- Ba$_2$PrInSe$_5$ (#36): r²SCAN+rVV10, without spin-orbit coupling, averaged at 300 K average hole effective mass 0.89 m_e